{"compound": "pilsenite (Bi4Te3)", "space_group": "R-3m", "method": "r2SCAN+rVV10, quasi-harmonic to first order, at constant pressure, with the electrons' part, if any", "C_P (r²SCAN, T = 300 K) [J/(mol K)]": 175.0}